Compound & Symmetry & Case & Method & Remark & Result \\
\hline
α-vanadium pentoxide & - & vanadium self-interstitial & r2SCAN+rVV10 with HSE06 band edges & further charges may be stable & 0–0 transition energy for electron capture starting from charge state +4 1.89 eV; relaxation energy E$_{rel}$ (electron capture, initial charge +4) 0.45 eV; mean phonon energy of the q → q − 1 electron-capture transition with q = +4 73 meV; lower bound on the Huang–Rhys factor S for electron capture in charge state +4 6.2; classical ΔE$_{b}$ for nonradiative electron capture at charge +4 1.14 eV; luminescence band maximum for radiative capture of an electron by the defect with charge +4 1.44 eV \\
Mg$_{2}$(BO$_{3}$)F & No. 62 & F antisite on the O site, site 4c at 0.03 0.25 0.86 & r2SCAN with HSE06 band edges & - & zero-phonon transition energy for hole capture by the q = -1 defect 4.42 eV; relaxation energy for hole capture in charge state -1 2.30 eV; ⟨ħω⟩ (h⁺ capture, initial q = -1) 98 meV; Huang–Rhys factor S (lower bound, hole capture, q = -1) 23.5; crossing-point barrier for nonradiative multiphonon hole capture by the center in charge state -1 0.49 eV; emission peak energy for radiative hole capture in charge state -1 2.13 eV \\
Ba$_{2}$MgB$_{6}$O$_{12}$ & No. 148 & Mg antisite on the Ba site & r2SCAN with HSE06 band edges & - & 0–0 transition energy for electron capture starting from charge state +1 5.66 eV; relaxation energy E$_{rel}$ (electron capture, initial charge +1) 1.31 eV; mean phonon energy of the q → q − 1 electron-capture transition with q = +1 113 meV; classical ΔE$_{b}$ for nonradiative electron capture at charge +1 3.63 eV; luminescence band maximum for radiative capture of an electron by the defect with charge +1 4.36 eV; emission linewidth at 300 K for electron capture by the +1 charge state 0.92 eV \\
sinoite (disilicon dinitride oxide) & - & As on the O site & r2SCAN with HSE06 band edges & - & 0–0 transition energy for electron capture starting from charge state 0 3.37 eV; relaxation energy E$_{rel}$ (electron capture, initial charge 0) 0.92 eV; mean phonon energy of the q → q − 1 electron-capture transition with q = 0 71 meV; classical ΔE$_{b}$ for nonradiative electron capture at charge 0 1.62 eV; luminescence band maximum for radiative capture of an electron by the defect with charge 0 2.44 eV; emission linewidth at 300 K for electron capture by the 0 charge state 0.64 eV \\
anti-Ruddlesden-Popper Ca$_{4}$Sb$_{2}$O & - & Sb antisite on the O site & r2SCAN+rVV10 with HSE06 band edges & further charges may be stable & 0–0 transition energy for electron capture starting from charge state 0 1.04 eV; relaxation energy E$_{rel}$ (electron capture, initial charge 0) 0.20 eV; luminescence band maximum for radiative capture of an electron by the defect with charge 0 0.84 eV; emission linewidth at 300 K for electron capture by the 0 charge state 0.24 eV \\
majindeite (Mg$_{2}$Mo$_{3}$O$_{8}$) & - & Li on the Mg site, site 2b at 1/3 2/3 0 & r2SCAN with HSE06 band edges & further charges may be stable & 0–0 transition energy for electron capture starting from charge state 0 1.92 eV; relaxation energy E$_{rel}$ (electron capture, initial charge 0) 0.69 eV; mean phonon energy of the q → q − 1 electron-capture transition with q = 0 66 meV; lower bound on the Huang–Rhys factor S for electron capture in charge state 0 10.5; classical ΔE$_{b}$ for nonradiative electron capture at charge 0 0.55 eV; luminescence band maximum for radiative capture of an electron by the defect with charge 0 1.23 eV \\
gallium monoxide (GaO) & No. 92 & Cl on the O site & r2SCAN with HSE06 band edges & - & zero-phonon transition energy for hole capture by the q = -1 defect 2.69 eV; relaxation energy for hole capture in charge state -1 0.97 eV; ⟨ħω⟩ (h⁺ capture, initial q = -1) 37 meV; Huang–Rhys factor S (lower bound, hole capture, q = -1) 26.4; crossing-point barrier for nonradiative multiphonon hole capture by the center in charge state -1 0.76 eV; emission peak energy for radiative hole capture in charge state -1 1.72 eV \\
ZnP$_{2}$S$_{6}$ & No. 15 & As on the S site, site 8f at 0.15 0.44 0.58 & r2SCAN with HSE06 band edges & - & 0–0 transition energy for electron capture starting from charge state 0 1.56 eV; relaxation energy E$_{rel}$ (electron capture, initial charge 0) 0.42 eV; mean phonon energy of the q → q − 1 electron-capture transition with q = 0 43 meV; luminescence band maximum for radiative capture of an electron by the defect with charge 0 1.14 eV \\
barium arsenate (Ba$_{3}$(AsO$_{4}$)$_{2}$) & No. 166 & F on the O site, site 6c at 0 0 0.33 & r2SCAN with HSE06 band edges & - & zero-phonon transition energy for hole capture by the q = -1 defect 3.18 eV; relaxation energy for hole capture in charge state -1 1.47 eV; ⟨ħω⟩ (h⁺ capture, initial q = -1) 49 meV; Huang–Rhys factor S (lower bound, hole capture, q = -1) 29.8; crossing-point barrier for nonradiative multiphonon hole capture by the center in charge state -1 0.50 eV; emission peak energy for radiative hole capture in charge state -1 1.72 eV \\
MgZnO$_{2}$ & No. 156 & Li on the Mg site & r2SCAN with HSE06 band edges & further charges may be stable & 0–0 transition energy for electron capture starting from charge state 0 2.57 eV; relaxation energy E$_{rel}$ (electron capture, initial charge 0) 0.78 eV; mean phonon energy of the q → q − 1 electron-capture transition with q = 0 53 meV; lower bound on the Huang–Rhys factor S for electron capture in charge state 0 14.7; classical ΔE$_{b}$ for nonradiative electron capture at charge 0 1.04 eV; luminescence band maximum for radiative capture of an electron by the defect with charge 0 1.79 eV \\
Cd$_{2}$ZnTe$_{2}$Se & No. 36 & Cd vacancy defect & r2SCAN+rVV10 with HSE06 band edges & further charges may be stable & 0–0 transition energy for electron capture starting from charge state -1 1.01 eV; relaxation energy E$_{rel}$ (electron capture, initial charge -1) 0.33 eV; mean phonon energy of the q → q − 1 electron-capture transition with q = -1 13 meV; lower bound on the Huang–Rhys factor S for electron capture in charge state -1 24.7; classical ΔE$_{b}$ for nonradiative electron capture at charge -1 0.35 eV; luminescence band maximum for radiative capture of an electron by the defect with charge -1 0.68 eV \\
chalcopyrite magnesium germanium phosphide & - & P vacancy defect & r2SCAN with HSE06 band edges & further charges may be stable & zero-phonon transition energy for hole capture by the q = -1 defect 1.09 eV; relaxation energy for hole capture in charge state -1 0.24 eV; ⟨ħω⟩ (h⁺ capture, initial q = -1) 25 meV; Huang–Rhys factor S (lower bound, hole capture, q = -1) 9.6; crossing-point barrier for nonradiative multiphonon hole capture by the center in charge state -1 0.77 eV; emission peak energy for radiative hole capture in charge state -1 0.86 eV \\